DFT results

Formula  Symmetry  System  Theory  Remark  Result
Na4Pt3TiO8  C2/m  F on O's site, site 8j at 0.04 0.26 0.32, in the growth that favours it most  r2SCAN with HSE06 band edges  -  midgap formation energy 1.51 eV
Ba2SrSeO6  Fm-3m  interstitial H, in the growth that favours it most  r2SCAN with HSE06 band edges  further charges may be stable  energy of formation for net charge +1 with the electron chemical potential at the VBM -0.47 eV; energy of formation for net charge 0 with the electron chemical potential at the VBM 2.70 eV; energy of formation for net charge -1 with the electron chemical potential at the VBM 5.71 eV
Zn₆Au₂CuNb₃  Cmmm  -2.4% [010] uniaxial strain  vdW-DF2  doubtful  elastic strain energy 1.258 meV/atom
VIn₃Se₄  I4̄3m  -  PET-OMat-S (machine-learned potential)  -  enthalpy of formation -0.46 eV per atom